Simulation summary

r²SCAN+U run on CeNiNpO₆ (space group No. 163) finished: hull distance = 51 meV per atom, ρ = 7.33 g/cm³
r²SCAN+U run on NiSn(SO₄)₂ (space group No. 12) finished: hull distance = 47 meV per atom, ρ = 4.00 g/cm³, formation energy per atom including spin-orbit coupling = -1.514 eV/atom
DFT (r2SCAN) run on Cu₂ZnSiS₄ (space group No. 7) finished: hull distance = 0.0 meV per atom, cohesive energy (E_coh) = 3.90 eV/atom, ρ = 4.04 g/cm³ [measured: Cu2ZnSiS4 (orthorhombic wurtz-stannite, Pmn21): density = 3.97 g/cm³ (calculated from X-ray cell)]
DFT (r2SCAN) run on AgCrSe₂ (space group No. 160) finished: hull distance = 0.0 meV per atom, cohesive energy (E_coh) = 3.43 eV/atom, ρ = 6.23 g/cm³